{"formula": "Co4Pt5Zn", "sg": "P4/mmm", "xc": "r2SCAN+rVV10", "net moment [μB per atom]": 0.99}
{"formula": "troilite (FeS)", "xc": "r²SCAN", "net moment [μB per atom]": 0.00}
{"formula": "Cu2NiMn (100)", "sg": "I4/mmm, No. 139", "case": "7.0 Å thick film", "xc": "HSE", "net moment [μB per atom]": 1.23}
{"formula": "Ag3Mo2O8", "sg": "Cmce", "xc": "r²SCAN", "net moment [μB per atom]": 0.08}
{"formula": "AlNi4 (001)", "sg": "Imma, No. 74", "case": "17.8 Å thick film", "xc": "GGA-PBEsol", "net moment [μB per atom]": 0.14}
{"formula": "YSr2S3", "sg": "P-3m1, No. 164", "xc": "r2SCAN+rVV10", "net moment [μB per atom]": 0.00}
{"formula": "GaBa3N3", "sg": "P63/m, No. 176", "xc": "r2SCAN+rVV10", "net moment [μB per atom]": 0.00}
{"formula": "Sc3CBi", "sg": "Pm-3m, No. 221", "xc": "r²SCAN", "net moment [μB per atom]": 0.00}
{"formula": "Te2O5", "sg": "P21, No. 4", "xc": "r2SCAN+rVV10", "net moment [μB per atom]": 0.00}
{"formula": "Zn4CuLa5", "sg": "P4/mmm, No. 123", "xc": "r²SCAN", "net moment [μB per atom]": 0.00}
{"formula": "Mn2Se3S", "sg": "Pm, No. 6", "xc": "r2SCAN+rVV10", "net moment [μB per atom]": 1.00}
{"formula": "IrSrF6", "sg": "P-1, No. 2", "xc": "r²SCAN", "net moment [μB per atom]": 0.12}
{"formula": "Sc2Ir4PtBeB2", "sg": "P4/mbm", "xc": "r²SCAN", "net moment [μB per atom]": 0.00}
{"formula": "Ni3PtFe3Mn (100)", "sg": "Imm2, No. 44", "case": "8.9 Å thick film", "xc": "HSE", "net moment [μB per atom]": 2.10}
{"formula": "Y3AgAl", "sg": "Cmcm", "xc": "r²SCAN", "net moment [μB per atom]": 0.00}
{"formula": "Ni2FeS4", "sg": "C2/m, No. 12", "case": "using the FeNi2Se4 cell parameters", "xc": "optB86b-vdW", "net moment [μB per atom]": 0.29}
{"formula": "CdCr2SnO6", "sg": "R3", "xc": "r2SCAN+U", "net moment [μB per atom]": 0.00}
{"formula": "Mg5ZrAg4", "sg": "P4/mmm", "xc": "r²SCAN", "net moment [μB per atom]": 0.00}
{"formula": "Cu4P3O12", "sg": "C2/c, No. 15", "xc": "r²SCAN", "net moment [μB per atom]": 0.16}
{"formula": "Co9Nb2Zr", "sg": "R-3m, No. 166", "xc": "r²SCAN", "net moment [μB per atom]": 1.14}
{"formula": "AuGeP", "sg": "R3m, No. 160", "xc": "r²SCAN", "net moment [μB per atom]": 0.00}
{"formula": "WO2F", "sg": "C2/c, No. 15", "xc": "r2SCAN+U", "net moment [μB per atom]": 0.00}
{"formula": "Fe3Hf2Si", "sg": "P63/mmc, No. 194", "xc": "r²SCAN", "net moment [μB per atom]": 0.74}
{"formula": "PdNi6Co3Sn2", "sg": "P-3m1", "xc": "GGA-PBEsol", "net moment [μB per atom]": 0.49}